Calculations on GaPt6As (P4/mmm, No. 123) with r2SCAN yield a unit-cell volume of 122.6 Å³ and a number of formula units Z of 1.
Calculations on RhCoSi4 (I422, No. 97) with SevenNet-l3i5 (machine-learned potential) yield a unit-cell volume (Z = 2) of 158.0 Å³.
Calculations on Ba2Nd2Fe4O11 (Cmmm) with r2SCAN+U yield a unit-cell volume (38 atoms) of 486.4 Å³.
Calculations on Nb6RuSn (Pm-3) with PBEsol yield a unit-cell volume of 138.9 Å³ and a number of formula units Z of 1.